First-principles data

Formula & Space group & Functional & Result \\
\hline
monoclinic Ag$_3$BrCl$_3$ & P2$_1$/m, No. 11 & r2SCAN+rVV10 & interband ε$_2$ at 0.5 eV 8.1; interband ε$_2$ at 0.75 eV 27; interband ε$_2$ at 1 eV 8.4; interband ε$_2$ at 1.25 eV 2.8; interband ε$_2$ at 1.5 eV 1.6; interband ε$_2$ at 2 eV 0.36 \\
tetragonal CaYIr$_4$Ge$_4$ & P4/mmm, No. 123 & r2SCAN & interband ε$_2$ at 0.5 eV 15; interband ε$_2$ at 0.75 eV 16; interband ε$_2$ at 1 eV 20; interband ε$_2$ at 1.25 eV 18; interband ε$_2$ at 1.5 eV 16; interband ε$_2$ at 2 eV 15 \\
monoclinic SrPtAg & P2$_1$/c, No. 14 & r2SCAN & interband ε$_2$ at 3 eV 9.5; interband ε$_2$ at 5 eV 5.3 \\
tetragonal CaIrPdSi$_2$ & I-4m2, No. 119 & r2SCAN & interband ε$_2$ at 3 eV 8.0; interband ε$_2$ at 5 eV 6.1 \\
hexagonal YPt$_3$Zn$_2$ & P6$_3$/mmc, No. 194 & r2SCAN & interband ε$_2$ at 3 eV 11; interband ε$_2$ at 5 eV 8.2 \\
tetragonal BaCu$_2$P$_2$ & I4/mmm, No. 139 & r2SCAN & interband ε$_2$ at 3 eV 12; interband ε$_2$ at 5 eV 8.9 \\
monoclinic Rh$_7$In$_3$ & C2/m, No. 12 & r2SCAN & interband ε$_2$ at 0.5 eV 100; interband ε$_2$ at 0.75 eV 77; interband ε$_2$ at 1 eV 62; interband ε$_2$ at 1.25 eV 56; interband ε$_2$ at 1.5 eV 43; interband ε$_2$ at 2 eV 23 \\
tetragonal Gd$_2$MgGe$_2$ & P4/mbm, No. 127 & r2SCAN & interband ε$_2$ at 3 eV 15; interband ε$_2$ at 5 eV 9.3 \\
rhombohedral Ca$_4$MgGa$_2$ & R-3m, No. 166 & r2SCAN & interband ε$_2$ at 3 eV 8.5; interband ε$_2$ at 5 eV 3.1 \\
cubic MgIrAgZn & F-43m, No. 216 & r2SCAN & interband ε$_2$ at 0.5 eV 82; interband ε$_2$ at 0.75 eV 28; interband ε$_2$ at 1 eV 23; interband ε$_2$ at 1.25 eV 23; interband ε$_2$ at 1.5 eV 15; interband ε$_2$ at 2 eV 14 \\
tetragonal Sr$_2$Rh$_4$PtSn$_3$ & P-4m2, No. 115 & r2SCAN & interband ε$_2$ at 3 eV 9.6; interband ε$_2$ at 5 eV 4.7 \\
Ti3Ni2Ir2 & C2/m & r2SCAN & interband ε$_2$ at 0.5 eV 71; interband ε$_2$ at 0.75 eV 58; interband ε$_2$ at 1 eV 37; interband ε$_2$ at 1.25 eV 32; interband ε$_2$ at 1.5 eV 35; interband ε$_2$ at 2 eV 31 \\
hexagonal HfZr$_5$Al$_3$ & P6$_3$/mcm, No. 193 & r2SCAN & interband ε$_2$ at 0.5 eV 28; interband ε$_2$ at 0.75 eV 19; interband ε$_2$ at 1 eV 26; interband ε$_2$ at 1.25 eV 26; interband ε$_2$ at 1.5 eV 24; interband ε$_2$ at 2 eV 21 \\
orthorhombic BaTe$_3$ & Pmma, No. 51 & r2SCAN+rVV10 & interband ε$_2$ at 0.5 eV 35; interband ε$_2$ at 0.75 eV 16; interband ε$_2$ at 1 eV 22; interband ε$_2$ at 1.25 eV 29; interband ε$_2$ at 1.5 eV 15; interband ε$_2$ at 2 eV 8.1 \\
MgIrZnSi & P-3m1 & r2SCAN & interband ε$_2$ at 0.5 eV 13; interband ε$_2$ at 0.75 eV 14; interband ε$_2$ at 1 eV 6.4; interband ε$_2$ at 1.25 eV 6.5; interband ε$_2$ at 1.5 eV 14; interband ε$_2$ at 2 eV 9.7 \\
tetragonal Ta$_4$Ir & I4/m, No. 87 & r2SCAN & interband ε$_2$ at 3 eV 16; interband ε$_2$ at 5 eV 13 \\
tetragonal La$_2$ScRh$_4$Ga$_3$ & P-4m2, No. 115 & r2SCAN & interband ε$_2$ at 0.5 eV 64; interband ε$_2$ at 0.75 eV 26; interband ε$_2$ at 1 eV 29; interband ε$_2$ at 1.25 eV 27; interband ε$_2$ at 1.5 eV 24; interband ε$_2$ at 2 eV 18 \\
monoclinic Cu$_2$Ag$_3$In$_4$ & C2/m, No. 12 & r2SCAN & interband ε$_2$ at 3 eV 8.6; interband ε$_2$ at 5 eV 3.1 \\
WGa4 & Im-3m & r2SCAN & interband ε$_2$ at 3 eV 12; interband ε$_2$ at 5 eV 12 \\
tetragonal Sr$_2$Pt$_4$Zn$_3$Sb & P-4m2, No. 115 & r2SCAN & interband ε$_2$ at 0.5 eV 62; interband ε$_2$ at 0.75 eV 54; interband ε$_2$ at 1 eV 29; interband ε$_2$ at 1.25 eV 26; interband ε$_2$ at 1.5 eV 29; interband ε$_2$ at 2 eV 16 \\
Y4Mg5Ni2 & P2/m & r2SCAN & interband ε$_2$ at 0.5 eV 90; interband ε$_2$ at 0.75 eV 59; interband ε$_2$ at 1 eV 35; interband ε$_2$ at 1.25 eV 22; interband ε$_2$ at 1.5 eV 17; interband ε$_2$ at 2 eV 12 \\
tetragonal MnFeSi$_2$ & P4/mmm, No. 123 & r2SCAN & interband ε$_2$ at 3 eV 15; interband ε$_2$ at 5 eV 6.3 \\
Pd2Cu5Au2 & C2/m & r2SCAN & interband ε$_2$ at 0.5 eV 38; interband ε$_2$ at 0.75 eV 18; interband ε$_2$ at 1 eV 23; interband ε$_2$ at 1.25 eV 21; interband ε$_2$ at 1.5 eV 17; interband ε$_2$ at 2 eV 14 \\
hexagonal ZrMo$_2$ & P6$_3$/mmc, No. 194 & r2SCAN & interband ε$_2$ at 3 eV 22; interband ε$_2$ at 5 eV 15 \\
orthorhombic La$_2$Ru$_3$Ge$_5$ & Ibam, No. 72 & r2SCAN & interband ε$_2$ at 0.5 eV 44; interband ε$_2$ at 0.75 eV 35; interband ε$_2$ at 1 eV 27; interband ε$_2$ at 1.25 eV 25; interband ε$_2$ at 1.5 eV 19; interband ε$_2$ at 2 eV 17 \\
rhombohedral La$_3$FeBi & R3m, No. 160 & r2SCAN+rVV10 & interband ε$_2$ at 0.5 eV 21; interband ε$_2$ at 0.75 eV 21; interband ε$_2$ at 1 eV 24; interband ε$_2$ at 1.25 eV 18; interband ε$_2$ at 1.5 eV 18; interband ε$_2$ at 2 eV 18 \\
cubic Sc$_2$ZnIn & Fm-3m, No. 225 & r2SCAN & interband ε$_2$ at 3 eV 12; interband ε$_2$ at 5 eV 8.5 \\
tetragonal AgO & P4$_2$/mmc, No. 131 & r2SCAN & interband ε$_2$ at 3 eV 10; interband ε$_2$ at 5 eV 4.5 \\
monoclinic Sr$_2$Ir$_2$Al$_3$ & C2/m, No. 12 & r2SCAN & interband ε$_2$ at 3 eV 8.4; interband ε$_2$ at 5 eV 4.9 \\
rhombohedral Sc$_2$Ru$_3$Cu & R-3m, No. 166 & r2SCAN & interband ε$_2$ at 0.5 eV 70; interband ε$_2$ at 0.75 eV 64; interband ε$_2$ at 1 eV 53; interband ε$_2$ at 1.25 eV 49; interband ε$_2$ at 1.5 eV 48; interband ε$_2$ at 2 eV 30 \\
orthorhombic ScZr$_2$Zn & Immm, No. 71 & r2SCAN & interband ε$_2$ at 3 eV 16; interband ε$_2$ at 5 eV 5.5 \\
hexagonal Nb$_2$PtAl$_3$ & P6$_3$/mmc, No. 194 & r2SCAN & interband ε$_2$ at 0.5 eV 67; interband ε$_2$ at 0.75 eV 50; interband ε$_2$ at 1 eV 41; interband ε$_2$ at 1.25 eV 37; interband ε$_2$ at 1.5 eV 25; interband ε$_2$ at 2 eV 20 \\